{"compound": "trigonal Zr2CoCuSn2", "space_group": "P3m1", "method": "r²SCAN", "absolute value of the nuclear quadrupole coupling constant of copper [MHz]": 3.62, "highest Cu NQR frequency [MHz]": 1.81}
{"compound": "hexagonal Hf2Zr3Ga3", "space_group": "P63/mcm", "method": "r²SCAN", "absolute value of the nuclear quadrupole coupling constant of zirconium [MHz]": 29.6, "highest Zr NQR frequency [MHz]": 8.86, "EFG Vzz (Ga) [×10²¹ V/m²]": 5.57, "(Vxx − Vyy)/Vzz at the Ga site": 0.06, "absolute value of the nuclear quadrupole coupling constant of gallium [MHz]": 23.1, "highest Ga NQR frequency [MHz]": 11.5}
{"compound": "orthorhombic NaGaSeS", "space_group": "I212121", "method": "r2SCAN+rVV10", "absolute value of the nuclear quadrupole coupling constant of gallium [MHz]": 14.8, "highest Ga NQR frequency [MHz]": 7.69, "EFG Vzz (Se) [×10²¹ V/m²]": 19.5, "(Vxx − Vyy)/Vzz at the Se site": 0.99, "EFG Vzz (S) [×10²¹ V/m²]": -10.3, "(Vxx − Vyy)/Vzz at the S site": 0.95}
{"compound": "tetragonal NaAgMnI4", "space_group": "I-4", "method": "r2SCAN+U+rVV10", "absolute value of the nuclear quadrupole coupling constant of iodine [MHz]": 313, "highest I NQR frequency [MHz]": 83.5}
{"compound": "monoclinic K2Li2NpS4", "space_group": "C2/m", "method": "r²SCAN", "absolute value of the nuclear quadrupole coupling constant of lithium [MHz]": 0.035, "highest Li NQR frequency [MHz]": 0.020}
{"compound": "monoclinic Cs2LiPa2Se6", "space_group": "C2/m", "method": "r2SCAN+rVV10", "absolute value of the nuclear quadrupole coupling constant of lithium [MHz]": 0.021, "highest Li NQR frequency [MHz]": 0.011}
{"compound": "SrAu2GaSn", "space_group": "P4/nmm", "method": "r²SCAN", "absolute value of the nuclear quadrupole coupling constant of gallium [MHz]": 10.4, "highest Ga NQR frequency [MHz]": 5.20, "EFG Vzz (Sn) [×10²¹ V/m²]": -13.9, "(Vxx − Vyy)/Vzz at the Sn site": 0.00}
{"compound": "BaPdIn2", "space_group": "Cmcm", "method": "r²SCAN", "absolute value of the nuclear quadrupole coupling constant of palladium [MHz]": 122, "highest Pd NQR frequency [MHz]": 36.5, "EFG Vzz (In) [×10²¹ V/m²]": 8.73, "(Vxx − Vyy)/Vzz at the In site": 0.15, "absolute value of the nuclear quadrupole coupling constant of indium [MHz]": 163, "highest In NQR frequency [MHz]": 27.1}